LiSbSe2 [Pmmn, #59]
functional: PET-OMat-S (machine-learned potential)
unit cell volume: 188.6 Å³
number of atoms in the cell: 8

Sr3Ga2O6 [P21/c]
functional: HSE06 hybrid DFT
unit cell volume (44 atoms): 756.4 Å³
volume per atom: 17.19 Å³

delta-VN
functional: PET-OMat-S (machine-learned potential)
unit cell volume (Z = 4): 70.22 Å³

YAg [Cmcm]
functional: HSE12s
unit cell volume (Z = 4): 201.6 Å³
volume per atom: 25.20 Å³

GaAs [P63/mmc, #194]
functional: WC
unit cell volume (4 atoms): 76.25 Å³
volume per atom: 19.06 Å³

Al2B3N5 [C2, #5]
functional: DFT (PBEsol)
unit cell volume: 150.8 Å³
number of formula units Z: 2
volume per atom: 7.540 Å³

RuP4 [P21/c]
functional: r2SCAN meta-GGA
unit cell volume: 314.4 Å³
number of formula units Z: 4

3R-NbSe2
functional: rVV10
unit cell volume (hexagonal axes, Z = 3): 205.3 Å³
volume per atom: 22.81 Å³